Simulation summary

## LuOsB$_4$ (space group Pbam)
r2SCAN meta-GGA results
resistivity × MFP, worst axis: 33.3 ×10⁻¹⁶ Ω m²